First-principles data

We ran DFT (r2SCAN) on Zn2Pd2MgLa in P-3m1 and found that its states at the Fermi level per eV per atom of its element (La 5d) is 0.79, its states at the Fermi level per eV per atom of its element (La 4f) is 0.10, its states at the Fermi level per eV per atom of its element (Pd 4d) is 0.14 and its states at the Fermi level per eV per atom of its element (Zn 3d) is 0.006. When Sr2PdCu3Sb4 in P-4m2 is calculated with DFT (r2SCAN), the states at the Fermi level per eV per atom of its element (Sr 4d) is 0.24, the states at the Fermi level per eV per atom of its element (Pd 4d) is 0.39, the states at the Fermi level per eV per atom of its element (Cu 3d) is 0.13, the states at the Fermi level per eV per atom of its element (Sb 5s) is 0.034 and the states at the Fermi level per eV per atom of its element (Sb 5p) is 0.49.